Simulation summary

MgSiF6 (Fm-3m) | PBEsol+D3 | unit cell volume (32 atoms) 399.3 Å³ | volume per atom 12.48 Å³
Zr<sub>2</sub>ON<sub>2</sub> (C2/m) | r2SCAN meta-GGA | conventional cell volume 365.1 Å³ | number of atoms in the cell 30 | volume per atom 12.17 Å³
antifluorite Na<sub>2</sub>O | revPBE | unit-cell volume (12 atoms) 183.0 Å³
BaAl<sub>2</sub>ZrO<sub>6</sub> (P4/mmm) | DFT (PBEsol) | cell volume 103.9 Å³ | number of atoms in the cell 10
cubic Mg<sub>2</sub>Ge | DFT-LDA | volume of the unit cell (Z = 4) 248.8 Å³
CrCu<sub>3</sub>Se<sub>4</sub> (P-43m) | DFT (PBEsol) | unit cell volume 168.0 Å³ | number of atoms in the cell 8
LaTi<sub>2</sub>Pd<sub>2</sub> (Fmmm) | mBEEF | cell volume V (20 atoms) 410.9 Å³ | volume per atom 20.54 Å³
MgMnAl (Imma) | r2SCAN meta-GGA | unit-cell volume (12 atoms) 205.9 Å³ | volume per atom 17.16 Å³
Ti<sub>2</sub>Au<sub>3</sub> (P4/nmm) | vdW-DF2 | volume of the unit cell (Z = 2) 187.8 Å³ | volume per atom 18.78 Å³
Rb<sub>2</sub>K<sub>2</sub>ZrPo<sub>4</sub> (Pmmn) | r2SCAN meta-GGA | cell volume 859.3 Å³ | number of formula units Z 2
Hf<sub>2</sub>ZrS<sub>2</sub>Se<sub>4</sub> (C2/m) | r2SCAN+D3(BJ) | conventional cell volume 440.1 Å³ | number of formula units Z 2
RhBiSe (P2<sub>1</sub>3) | r2SCAN+D3(BJ)-ATM | unit-cell volume 251.9 Å³ | number of atoms in the cell 12 | volume per atom 20.99 Å³